Compound, Symmetry, Method, Remark, Alloy formation enthalpy from the P4/mmm parent compounds CaY2Au3 and CaY2Pt3 [meV per atom]
Ca2Y4PtAu5, I4/mmm, revTPSS, doubtful: it includes the strain energy of another functional's geometry, -5.098